DFT results

- SnHgCdSe4 (I-4): DFT-PBEsol cell volume V 385.1 Å³, number of formula units Z 2